{"compound": "Zr₀.₇₅Lu₀.₂₅Ge₂", "space_group": "Cmcm", "system": "randomly substituted solid solution", "method": "DFT (r2SCAN)", "alloy mixing energy E_mix [meV atom⁻¹]": -7.9, "enthalpic interaction parameter [eV per shared site]": -0.126, "ρ [g/cm³]": 7.67, "volume in excess of the Vegard's law prediction [%]": -0.5}
{"compound": "HgZnTe (74.3% Hg)", "space_group": "F4̄3m", "system": "randomly substituted solid solution", "method": "r²SCAN+rVV10", "alloy mixing energy E_mix [meV atom⁻¹]": 6.8, "enthalpic interaction parameter [eV per shared site]": 0.071, "ρ [g/cm³]": 7.42, "volume in excess of the Vegard's law prediction [%]": -0.3}
{"compound": "La₀.₇₅Sr₀.₂₅Pd₂Ge₂", "space_group": "I4/mmm", "system": "randomly substituted solid solution", "method": "DFT (r2SCAN)", "alloy mixing energy E_mix [meV atom⁻¹]": 4.0, "enthalpic interaction parameter [eV per shared site]": 0.105, "ρ [g/cm³]": 8.22, "volume in excess of the Vegard's law prediction [%]": -0.1}
{"compound": "Cu₂SiSe₁.₁₂₅S₁.₈₇₅", "space_group": "Cc", "system": "randomly substituted solid solution", "method": "DFT (r2SCAN)", "alloy mixing energy E_mix [meV atom⁻¹]": 8.5, "enthalpic interaction parameter [eV per shared site]": 0.072, "ρ [g/cm³]": 4.53, "volume in excess of the Vegard's law prediction [%]": -0.1}
{"compound": "(Ag₀.₃₇₅Cu₀.₆₂₅)₂CdGeS₄", "space_group": "Pmn2₁", "system": "randomly substituted solid solution", "method": "DFT (r2SCAN)", "alloy mixing energy E_mix [meV atom⁻¹]": 8.1, "enthalpic interaction parameter [eV per shared site]": 0.138, "ρ [g/cm³]": 4.70, "volume in excess of the Vegard's law prediction [%]": -0.2}
{"compound": "MnPt0.5Ir0.5", "space_group": "P4/mmm", "system": "random alloy", "method": "DFT (r2SCAN)", "alloy mixing energy E_mix [meV atom⁻¹]": 33.4, "enthalpic interaction parameter [eV per shared site]": 0.267, "net spin magnetic moment per atom [μB/atom]": 0.00, "ρ [g/cm³]": 14.59, "volume in excess of the Vegard's law prediction [%]": 0.2}
{"compound": "GaSbP (37.8% P)", "space_group": "F4̄3m", "system": "randomly substituted solid solution", "method": "r²SCAN+rVV10", "alloy mixing energy E_mix [meV atom⁻¹]": 50.8, "enthalpic interaction parameter [eV per shared site]": 0.432, "ρ [g/cm³]": 5.22, "volume in excess of the Vegard's law prediction [%]": -0.3}
{"compound": "Pb₀.₂₅₅Sr₀.₇₄₅S", "space_group": "Fm3̄m", "system": "randomly substituted solid solution", "method": "r²SCAN+rVV10", "alloy mixing energy E_mix [meV atom⁻¹]": 1.7, "enthalpic interaction parameter [eV per shared site]": 0.018, "ρ [g/cm³]": 4.61, "volume in excess of the Vegard's law prediction [%]": 0.2}
{"compound": "Ru₀.₂₅Ag₀.₇₅", "space_group": "P6₃/mmc", "system": "randomly substituted solid solution", "method": "DFT (r2SCAN)", "alloy mixing energy E_mix [meV atom⁻¹]": 348.6, "enthalpic interaction parameter [eV per shared site]": 1.859, "ρ [g/cm³]": 10.7, "volume in excess of the Vegard's law prediction [%]": 1.2}
{"compound": "Lu₀.₆₅Bi₀.₃₅VO₄", "space_group": "I4₁/a", "system": "randomly substituted solid solution", "method": "DFT (r2SCAN)", "alloy mixing energy E_mix [meV atom⁻¹]": 5.6, "enthalpic interaction parameter [eV per shared site]": 0.146, "ρ [g/cm³]": 7.09, "volume in excess of the Vegard's law prediction [%]": 0.0}
{"compound": "TaIr₁.₅Co₁.₅", "space_group": "Pm3̄m", "system": "randomly substituted solid solution", "method": "DFT (r2SCAN)", "alloy mixing energy E_mix [meV atom⁻¹]": 16.8, "enthalpic interaction parameter [eV per shared site]": 0.090, "net spin magnetic moment per atom [μB/atom]": 0.33, "ρ [g/cm³]": 17.04, "volume in excess of the Vegard's law prediction [%]": 2.4}
{"compound": "Pt₀.₇₄₃Po₀.₂₅₇S₂", "space_group": "P3̄m1", "system": "randomly substituted solid solution", "method": "r²SCAN+rVV10", "alloy mixing energy E_mix [meV atom⁻¹]": 56.4, "enthalpic interaction parameter [eV per shared site]": 0.885, "ρ [g/cm³]": 6.93, "volume in excess of the Vegard's law prediction [%]": 2.6}